Computed values

Ni1 Se1 Sn1 (space group Pca21, #29) by r2SCAN meta-GGA → formation enthalpy -0.3 eV atom⁻¹